First-principles data

formula; symmetry; method; result
Pb5Si3C2; Cm; r2SCAN; "volume of the conventional unit cell 473.5 Å³; number of formula units Z 2"
TaNb₃Ir₂Al₆; No. 156; PBEsol; "volume of the conventional unit cell 182.7 Å³; number of formula units Z 1; volume per atom 15.23 Å³"
CaCuF₃; No. 10; PBE; "volume of the conventional unit cell 90.61 Å³; number of formula units Z 1; volume per atom 18.12 Å³"
Mg2CdZnSe4; I-42m; r2SCANh; "volume of the conventional unit cell 413.9 Å³; number of formula units Z 2; volume per atom 25.87 Å³"